Task: estimate the r²SCAN+rVV10 result for Pm-3m ScRh3(111) on C2/c CaGa4O7(100) (remark: this method failed a lab check: work of separation).
Answer: ideal work of separation (W_sep) 2.66 J/m²

Q: What does r²SCAN+rVV10 give for cubic AgCl (100) grown on cubic InAs (100)?
A: The ideal work of separation (W_sep) is 0.78 J/m², the shortest distance across the interface is 2.51 angstrom and the dipole-induced potential shift at the interface is 0.23 eV.

Q: What does r²SCAN+rVV10 give for tetragonal BiOCl (001) grown on tetragonal BiOBr (001)?
A: The ideal work of separation (W_sep) is 0.380 J/m², the shortest distance across the interface is 3.64 angstrom and the dipole-induced potential shift at the interface is 0.0913 eV.

Task: estimate the r²SCAN+rVV10 result for P-62m TaN(10-11) on Fm-3m SrTe(100) (remark: this method failed a lab check: work of separation).
Answer: ideal work of separation (W_sep) 1.16 J/m²

Q: What does r²SCAN+rVV10 give for bilayer AgCSO₃F₃?
A: The work of adhesion (Wad) is 0.147 J/m², the shear-mode force constant per unit area is 11.8 GPa/nm and the vertical gap between the layers' outermost atomic centres is 2.363 angstrom.

Task: estimate the r²SCAN+rVV10 result for MgF₂ (110) covered by Al (001) (remark: this method failed a lab check: a work of adhesion's change between two substrates).
Answer: separation work 0.52 J/m², work of adhesion Wad (at most 2γ_metal) 0.52 J/m² and Young–Dupré contact angle 124 °

Q: What does r²SCAN+rVV10 give for cubic PbS (100) grown on cubic ZnS (110)?
A: The ideal work of separation (W_sep) is 0.36 J/m², the shortest distance across the interface is 2.35 angstrom and the dipole-induced potential shift at the interface is -0.80 eV.

Task: estimate the r²SCAN+rVV10 result for hexagonal ScB₂ (101̄1) grown on cubic BN (110) (remark: this method failed a lab check: work of separation).
Answer: ideal work of separation (W_sep) 1.51 J/m²

Q: What does r²SCAN+rVV10 give for C-terminated W₂C (110) covered by Cr (110)?
A: The separation work is 3.73 J/m², the work of adhesion Wad (at most 2γ_metal) is 3.73 J/m² and the equilibrium interfacial distance d0 is 1.50 angstrom.

Q: What does r²SCAN+rVV10 give for Fm-3m LuS(100) on Fm-3m Cu(100)?
A: The ideal work of separation (W_sep) is 1.87 J/m², the shortest distance across the interface is 2.58 angstrom and the work function difference (LuS minus Cu) is -2.15 eV.

Task: estimate the r²SCAN+rVV10 result for hexagonal WS₂ (0001) grown on cubic KI (100).
Answer: ideal work of separation (W_sep) 0.23 J/m², shortest distance across the interface 3.54 angstrom and dipole-induced potential shift at the interface 0.08 eV

Task: estimate the r²SCAN+rVV10 result for orthorhombic Ni₂Si (101) grown on hexagonal SrCuAs (112̄0) (remark: this method failed a lab check: work of separation).
Answer: ideal work of separation (W_sep) 2.05 J/m²